[r2SCAN+U and HSE06] SrCaCrNbO₆ (space group Pc): strongest infrared line = 549 cm-1, strongest infrared line's intensity = 1656 km/mol, total infrared intensity = 13428 km/mol, highest polar longitudinal frequency = 815 cm-1